With G0W0@r²SCAN, we obtain for tetragonal Mo<sub>2</sub>N a G0W0 quasiparticle lifetime of electrons 2 eV above the Fermi level of 4.8 fs, a G0W0 electron inelastic scattering length at 2 eV of 1.5 nm, a G0W0 electron inelastic scattering length at 5 eV of 0.6 nm, a hot-hole lifetime at 2 eV (G0W0) of 8.1 fs and an inelastic scattering length of holes at 2 eV in the G0W0 approximation of 2.5 nm.

Calculations on B33 ZrNi in Cmcm (start: r²SCAN) with G0W0@r²SCAN yield a G0W0 quasiparticle lifetime of electrons 2 eV above the Fermi level of 4.9 fs, a G0W0 electron inelastic scattering length at 2 eV of 1.9 nm, a hot-hole lifetime at 2 eV (G0W0) of 8.2 fs, an inelastic scattering length of holes at 2 eV in the G0W0 approximation of 1.2 nm and a G0W0 electron inelastic scattering length at 5 eV of 0.6 nm.

With G0W0@r²SCAN, we obtain for FeB-type ZrGe a G0W0 quasiparticle lifetime of electrons 2 eV above the Fermi level of 10.8 fs, a G0W0 electron inelastic scattering length at 2 eV of 4.9 nm, a G0W0 electron inelastic scattering length at 5 eV of 0.7 nm, a hot-hole lifetime at 2 eV (G0W0) of 11.0 fs and an inelastic scattering length of holes at 2 eV in the G0W0 approximation of 3.4 nm.